Q: What does hybrid DFT (HSE06) give for the Ni_Sc defect in Y3ScO6 [Ia-3]?
A: The transition level (+1/+3) above Ev is 0.24 eV, the transition level (+1/+3) below Ec is 5.13 eV, the donor level (0/+1) above Ev is 0.91 eV, the donor ionization energy (0/+1) is 4.45 eV, the acceptor ionization energy (−1/0) is 1.21 eV and the acceptor level (−1/0) below Ec is 4.16 eV.

Task: estimate the r2SCAN+rVV10 with HSE06 band edges result for Mg on Cu's site in Cu2HgSiTe3Se [Cm].
Answer: donor level (0/+1) above Ev 0.70 eV and donor ionization energy (0/+1) 0.01 eV

Q: What does hybrid DFT (HSE06) give for the Mg_Tb defect in CsTbZnSe3 [Cmcm] (remark: further charges may be stable; 4f levels left out)?
A: The transition level (−1/+1) above Ev is 0.54 eV and the transition level (−1/+1) below Ec is 2.45 eV.

Task: estimate the r2SCAN with HSE06 band edges result for the N_O defect in NaPO3 [P-1] (atomic position 2i: 0.13, 0.91, 0.24) (remark: further charges may be stable).
Answer: acceptor ionization energy (−1/0) 2.60 eV and acceptor level (−1/0) below Ec 4.60 eV